{"formula": "hexagonal diamond Si", "sg": "P63/mmc", "case": "+0.5% uniaxial strain along [11-20]", "xc": "GGA-PBEsol", "longitudinal wave velocity of the polycrystalline aggregate [km/s]": 8.644, "transverse sound velocity v_t of the polycrystalline aggregate [km/s]": 5.107, "Θ_D (elastic) [K]": 619.7, "measured": "unstrained Si (Fd-3m): longitudinal speed of sound = 8.43 km/s (approximate), transverse speed of sound = 5.84 km/s (approximate), Debye temperature = 640 K"}